Computed values

With r2SCAN, we obtain for In$_{3}$Ni$_{2}$Sr$_{3}$ (C2/m) a nearest-neighbour spacing d(Ni–Ni) of 2.51 Å, a Ni–In nearest-neighbor distance of 2.57 Å, a Sr–Ni nearest-neighbor distance of 2.89 Å and a Sr–In nearest-neighbor distance of 3.42 Å.

Calculations on BaZnMnSe3 (Cmcm) with HSE06 yield a computed electronic band gap of 2.36 eV.